{"formula": "AgCuCo2F8", "sg": "Cmmm", "xc": "r2SCAN+U", "electric field gradient (EFG) Vzz at silver nuclei [×10²¹ V/m²]": 13.1, "asymmetry parameter of the electric field gradient at Ag": 0.07, "electric field gradient (EFG) Vzz at copper nuclei [×10²¹ V/m²]": -15.6, "asymmetry parameter of the electric field gradient at Cu": 0.05, "absolute value of the nuclear quadrupole coupling constant of copper [MHz]": 82.9, "frequency of the uppermost Cu NQR line [MHz]": 41.5}
{"formula": "BaCaZnO3", "sg": "Cmcm", "xc": "DFT-r2SCAN", "electric field gradient (EFG) Vzz at barium nuclei [×10²¹ V/m²]": -3.91, "asymmetry parameter of the electric field gradient at Ba": 0.27, "absolute value of the nuclear quadrupole coupling constant of barium [MHz]": 22.3, "frequency of the uppermost Ba NQR line [MHz]": 11.3, "electric field gradient (EFG) Vzz at calcium nuclei [×10²¹ V/m²]": 1.75, "asymmetry parameter of the electric field gradient at Ca": 0.60}
{"formula": "AcNp2F11", "sg": "Ibam", "xc": "r2SCAN+U", "electric field gradient (EFG) Vzz at actinium nuclei [×10²¹ V/m²]": 17.2, "asymmetry parameter of the electric field gradient at Ac": 0.39}
{"formula": "La2Pd3InSn4", "sg": "P-4m2", "xc": "DFT-r2SCAN", "electric field gradient (EFG) Vzz at lanthanum nuclei [×10²¹ V/m²]": 6.64, "asymmetry parameter of the electric field gradient at La": 0.37, "absolute value of the nuclear quadrupole coupling constant of lanthanum [MHz]": 33.1, "frequency of the uppermost La NQR line [MHz]": 6.99, "electric field gradient (EFG) Vzz at indium nuclei [×10²¹ V/m²]": -6.51, "asymmetry parameter of the electric field gradient at In": 0.00}
{"formula": "K2PdAs2Se6", "sg": "P-3", "xc": "r2SCAN+rVV10", "electric field gradient (EFG) Vzz at potassium nuclei [×10²¹ V/m²]": -0.63, "asymmetry parameter of the electric field gradient at K": 0.00, "absolute value of the nuclear quadrupole coupling constant of potassium [MHz]": 0.926, "frequency of the uppermost K NQR line [MHz]": 0.463, "electric field gradient (EFG) Vzz at arsenic nuclei [×10²¹ V/m²]": -16.3, "asymmetry parameter of the electric field gradient at As": 0.00}
{"formula": "CaMg30CrO32", "sg": "P4/mmm", "xc": "r2SCAN+U", "electric field gradient (EFG) Vzz at calcium nuclei [×10²¹ V/m²]": 0.42, "asymmetry parameter of the electric field gradient at Ca": 0.00, "absolute value of the nuclear quadrupole coupling constant of calcium [MHz]": 0.410, "frequency of the uppermost Ca NQR line [MHz]": 0.088, "electric field gradient (EFG) Vzz at chromium nuclei [×10²¹ V/m²]": -9.51, "asymmetry parameter of the electric field gradient at Cr": 0.00}
{"formula": "Ti5NbAl4", "sg": "P4/mmm", "xc": "DFT-r2SCAN", "electric field gradient (EFG) Vzz at niobium nuclei [×10²¹ V/m²]": 2.55, "asymmetry parameter of the electric field gradient at Nb": 0.00, "absolute value of the nuclear quadrupole coupling constant of niobium [MHz]": 19.7, "frequency of the uppermost Nb NQR line [MHz]": 3.28}
{"formula": "NpCr2Si2C", "sg": "P4/mmm", "xc": "DFT-r2SCAN", "electric field gradient (EFG) Vzz at chromium nuclei [×10²¹ V/m²]": -5.53, "asymmetry parameter of the electric field gradient at Cr": 0.16, "absolute value of the nuclear quadrupole coupling constant of chromium [MHz]": 20.1, "frequency of the uppermost Cr NQR line [MHz]": 10.1, "electric field gradient (EFG) Vzz at silicon nuclei [×10²¹ V/m²]": 1.84, "asymmetry parameter of the electric field gradient at Si": 0.00}
{"formula": "Y6Se2S3", "sg": "R-3m", "xc": "DFT-r2SCAN", "electric field gradient (EFG) Vzz at selenium nuclei [×10²¹ V/m²]": 2.06, "asymmetry parameter of the electric field gradient at Se": 0.00}
{"formula": "Ca4Sb2N", "sg": "I4/mmm", "xc": "r2SCAN+rVV10", "electric field gradient (EFG) Vzz at antimony nuclei [×10²¹ V/m²]": -1.36, "asymmetry parameter of the electric field gradient at Sb": 0.00, "absolute value of the nuclear quadrupole coupling constant of antimony [MHz]": 17.8, "frequency of the uppermost Sb NQR line [MHz]": 5.34, "electric field gradient (EFG) Vzz at nitrogen nuclei [×10²¹ V/m²]": 1.36, "asymmetry parameter of the electric field gradient at N": 0.00}
{"formula": "ScTiAu6", "sg": "Pmm2", "xc": "DFT-r2SCAN", "electric field gradient (EFG) Vzz at scandium nuclei [×10²¹ V/m²]": 0.60, "asymmetry parameter of the electric field gradient at Sc": 0.46, "absolute value of the nuclear quadrupole coupling constant of scandium [MHz]": 3.18, "frequency of the uppermost Sc NQR line [MHz]": 0.666, "electric field gradient (EFG) Vzz at titanium nuclei [×10²¹ V/m²]": -1.56, "asymmetry parameter of the electric field gradient at Ti": 0.06}
{"formula": "CsLi2Cl2F", "sg": "Cmcm", "xc": "r2SCAN+rVV10", "electric field gradient (EFG) Vzz at cesium nuclei [×10²¹ V/m²]": 6.51, "asymmetry parameter of the electric field gradient at Cs": 0.23, "absolute value of the nuclear quadrupole coupling constant of cesium [MHz]": 0.540, "frequency of the uppermost Cs NQR line [MHz]": 0.115, "electric field gradient (EFG) Vzz at lithium nuclei [×10²¹ V/m²]": 0.116, "asymmetry parameter of the electric field gradient at Li": 0.23}
{"formula": "Ca3CuIn3Si2", "sg": "P-62m", "xc": "DFT-r2SCAN", "electric field gradient (EFG) Vzz at silicon nuclei [×10²¹ V/m²]": -5.23, "asymmetry parameter of the electric field gradient at Si": 0.00}
{"formula": "BaMg2ZnSi", "sg": "I4mm", "xc": "DFT-r2SCAN", "electric field gradient (EFG) Vzz at barium nuclei [×10²¹ V/m²]": 8.87, "asymmetry parameter of the electric field gradient at Ba": 0.00, "absolute value of the nuclear quadrupole coupling constant of barium [MHz]": 50.6, "frequency of the uppermost Ba NQR line [MHz]": 25.3, "electric field gradient (EFG) Vzz at magnesium nuclei [×10²¹ V/m²]": 1.00, "asymmetry parameter of the electric field gradient at Mg": 0.29}
{"formula": "TlPdIO6", "sg": "P312", "xc": "DFT-r2SCAN", "electric field gradient (EFG) Vzz at thallium nuclei [×10²¹ V/m²]": -12.1, "asymmetry parameter of the electric field gradient at Tl": 0.00, "electric field gradient (EFG) Vzz at iodine nuclei [×10²¹ V/m²]": 5.93, "asymmetry parameter of the electric field gradient at I": 0.00, "absolute value of the nuclear quadrupole coupling constant of iodine [MHz]": 98.6, "frequency of the uppermost I NQR line [MHz]": 29.6}
{"formula": "Li2Sr3Tl", "sg": "P-3m1", "xc": "DFT-r2SCAN", "electric field gradient (EFG) Vzz at thallium nuclei [×10²¹ V/m²]": 5.25, "asymmetry parameter of the electric field gradient at Tl": 0.00}
{"formula": "CaMgAg4", "sg": "F-43m", "xc": "DFT-r2SCAN", "electric field gradient (EFG) Vzz at calcium nuclei [×10²¹ V/m²]": 0.00, "electric field gradient (EFG) Vzz at magnesium nuclei [×10²¹ V/m²]": 0.00, "electric field gradient (EFG) Vzz at silver nuclei [×10²¹ V/m²]": -8.07, "asymmetry parameter of the electric field gradient at Ag": 0.00}
{"formula": "MoPdPt", "sg": "Pmmm", "xc": "DFT-r2SCAN", "electric field gradient (EFG) Vzz at palladium nuclei [×10²¹ V/m²]": -3.39, "asymmetry parameter of the electric field gradient at Pd": 0.52, "absolute value of the nuclear quadrupole coupling constant of palladium [MHz]": 54.0, "frequency of the uppermost Pd NQR line [MHz]": 15.5}
{"formula": "ZnAl2SeS3", "sg": "P1", "xc": "DFT-r2SCAN", "electric field gradient (EFG) Vzz at zinc nuclei [×10²¹ V/m²]": 1.09, "asymmetry parameter of the electric field gradient at Zn": 0.52, "absolute value of the nuclear quadrupole coupling constant of zinc [MHz]": 3.21, "frequency of the uppermost Zn NQR line [MHz]": 0.918, "electric field gradient (EFG) Vzz at selenium nuclei [×10²¹ V/m²]": -14.9, "asymmetry parameter of the electric field gradient at Se": 0.23}
{"formula": "BaAg2U2S7", "sg": "I4/mmm", "xc": "r2SCAN+rVV10", "electric field gradient (EFG) Vzz at silver nuclei [×10²¹ V/m²]": 4.45, "asymmetry parameter of the electric field gradient at Ag": 0.00, "electric field gradient (EFG) Vzz at barium nuclei [×10²¹ V/m²]": -1.59, "asymmetry parameter of the electric field gradient at Ba": 0.00, "absolute value of the nuclear quadrupole coupling constant of barium [MHz]": 9.09, "frequency of the uppermost Ba NQR line [MHz]": 4.54}
{"formula": "AgHg2PO4", "sg": "Pbam", "xc": "DFT-r2SCAN", "electric field gradient (EFG) Vzz at silver nuclei [×10²¹ V/m²]": 6.79, "asymmetry parameter of the electric field gradient at Ag": 0.29, "electric field gradient (EFG) Vzz at phosphorus nuclei [×10²¹ V/m²]": -1.27, "asymmetry parameter of the electric field gradient at P": 0.61}
{"formula": "Cs3Na2AgF9", "sg": "P-3m1", "xc": "DFT-r2SCAN", "electric field gradient (EFG) Vzz at sodium nuclei [×10²¹ V/m²]": 0.27, "asymmetry parameter of the electric field gradient at Na": 0.72, "absolute value of the nuclear quadrupole coupling constant of sodium [MHz]": 0.689, "frequency of the uppermost Na NQR line [MHz]": 0.373, "electric field gradient (EFG) Vzz at silver nuclei [×10²¹ V/m²]": -13.8, "asymmetry parameter of the electric field gradient at Ag": 0.02}
{"formula": "TaNi2Te3", "sg": "P21/m", "xc": "r2SCAN+rVV10", "electric field gradient (EFG) Vzz at tantalum nuclei [×10²¹ V/m²]": -11.1, "asymmetry parameter of the electric field gradient at Ta": 0.03, "absolute value of the nuclear quadrupole coupling constant of tantalum [MHz]": 852, "frequency of the uppermost Ta NQR line [MHz]": 182}
{"formula": "Sr2Mg4Sn3Bi", "sg": "P-4m2", "xc": "DFT-r2SCAN", "electric field gradient (EFG) Vzz at strontium nuclei [×10²¹ V/m²]": 2.22, "asymmetry parameter of the electric field gradient at Sr": 0.40, "absolute value of the nuclear quadrupole coupling constant of strontium [MHz]": 16.4, "frequency of the uppermost Sr NQR line [MHz]": 2.70, "electric field gradient (EFG) Vzz at bismuth nuclei [×10²¹ V/m²]": -47.7, "asymmetry parameter of the electric field gradient at Bi": 0.00}